| compound | symmetry | functional | remark | result |
|---|---|---|---|---|
| IrPdSi<sub>2</sub> | Pmn2<sub>1</sub>, No. 31 | r2SCAN meta-GGA | - | cell volume (8 atoms) 115.7 Å³; volume per atom 14.46 Å³ |
| Ruddlesden-Popper Ba<sub>2</sub>ZrO<sub>4</sub> | - | GGA-PBEsol | - | cell volume 233.0 Å³; number of formula units Z 2; volume per atom 16.64 Å³ |
| zinc-blende BP | F-43m | HSE06 hybrid DFT | - | cell volume (Z = 4) 92.64 Å³; volume per atom 11.58 Å³ |
| Sc4BiSe3 | I4/mmm | r²SCAN+D3(BJ)+SOC | - | cell volume (16 atoms) 347.4 Å³ |
| RuIn3 | P42/mnm | r2SCAN meta-GGA | - | cell volume (16 atoms) 359.8 Å³ |
| PtHfSe<sub>2</sub>S<sub>2</sub> | R-3m, No. 166 | r²SCAN+D4 | - | cell volume (hexagonal axes, Z = 3) 411.8 Å³ |
| Te4AsP3I4 | P3m1 | r²SCAN+D3(BJ) | - | cell volume 363.4 Å³; number of atoms in the cell 12 |
| tetragonal BaTiO3 | P4mm | CHGNet 0.3.0+D3(BJ) (machine-learned potential) | - | cell volume 65.55 Å³; number of atoms in the cell 5 |
| Hf<sub>2</sub>N<sub>2</sub>Se | P-3m1, No. 164 | optB86b-vdW | - | cell volume 74.41 Å³; number of atoms in the cell 5 |
| Ca<sub>2</sub>Pd<sub>6</sub>Ga | C2/m, No. 12 | r2SCAN meta-GGA | - | cell volume (Z = 2) 324.8 Å³ |
| ThAsH | P-6m2 | r2SCAN meta-GGA | - | cell volume (3 atoms) 56.88 Å³ |
| LaZn<sub>2</sub>In | Pmma, No. 51 | GGA-PBEsol | - | cell volume 172.3 Å³; number of atoms in the cell 8 |
| LuHfN<sub>2</sub>Cl | P3m1, No. 156 | r²SCAN+rVV10 | - | cell volume 81.40 Å³; number of formula units Z 1 |
| Zr<sub>6</sub>SiBi<sub>2</sub> | P-62m, No. 189 | r2SCAN meta-GGA | - | cell volume 202.7 Å³; number of formula units Z 1 |
| NaBiTi2O6 | R3 | r²SCAN+D3(BJ)-ATM | - | cell volume (hexagonal axes, 30 atoms) 349.1 Å³ |
| ZnO | F-43m | r2SCAN meta-GGA | - | cell volume 94.32 Å³; number of atoms in the cell 8 |
| TiTaCo<sub>2</sub>Si<sub>2</sub> | Amm2, No. 38 | HSE06 hybrid DFT | - | cell volume (12 atoms) 154.2 Å³; volume per atom 12.85 Å³ |
| Bi<sub>5</sub>Os<sub>2</sub>O<sub>12</sub> | C2/m, No. 12 | r²SCAN+rVV10 | - | cell volume 549.1 Å³; number of formula units Z 2; volume per atom 14.45 Å³ |
| Pb<sub>2</sub>ReTcO<sub>6</sub> | Imma, No. 74 | r2SCAN meta-GGA | - | cell volume (Z = 4) 563.6 Å³ |
| Ca5CuO6 | C2/m | r²SCAN+U+rVV10 | - | cell volume 310.6 Å³; number of atoms in the cell 24 |
| Zn6S5Se | P3m1 | PET-MAD-S 1.6 (machine-learned potential) | - | cell volume 241.1 Å³; number of atoms in the cell 12 |
| fluorite-type platinum dialuminide | - | SCAN | - | cell volume 201.6 Å³; number of atoms in the cell 12; volume per atom 16.80 Å³ |
| HfZr<sub>2</sub>VN<sub>4</sub> | Pmm2, No. 25 | DFT-LDA | doubtful | cell volume 86.30 Å³; number of formula units Z 1 |
| K<sub>2</sub>PdO<sub>2</sub> | Cmc2<sub>1</sub>, No. 36 | MACE-MPA-0 (machine-learned potential) | - | cell volume 350.8 Å³; number of formula units Z 4 |
| CdPbSe<sub>2</sub> | R-3m, No. 166 | GGA-PBE | - | cell volume (hexagonal axes) 318.5 Å³; number of formula units Z 3; volume per atom 26.54 Å³ |
| CsTlPdSe2 | Imm2 | MACE-MPA-0 (machine-learned potential) | - | cell volume (Z = 2) 324.2 Å³ |
| Sr2Au2InAg | P1 | r2SCAN meta-GGA | - | cell volume 155.2 Å³; number of formula units Z 1 |
| Sc<sub>2</sub>LuAlO<sub>6</sub> | P-6m2, No. 187 | MACE-MPA-0 (machine-learned potential) | - | cell volume (Z = 1) 121.6 Å³; volume per atom 12.16 Å³ |
| WMoGeSi<sub>3</sub> | P4mm, No. 99 | MACE-MPA-0 (machine-learned potential) | - | cell volume (6 atoms) 83.81 Å³ |
| InSb | P4/mmm | PET-OMat-S (machine-learned potential) | - | cell volume (Z = 1) 58.99 Å³ |
| PdCu<sub>4</sub> | I4/m, No. 87 | MEAM (force field) | - | cell volume (10 atoms) 119.5 Å³ |
| WCo<sub>3</sub>Si<sub>4</sub> | R3, No. 146 | MS-PBEl | - | cell volume (hexagonal axes) 284.1 Å³; number of atoms in the cell 24 |